First-principles data

* Ag₂HgGeTe₄ (I4̄2m, #121): r2SCAN+rVV10 average volume per atom 31.6 Å³ per atom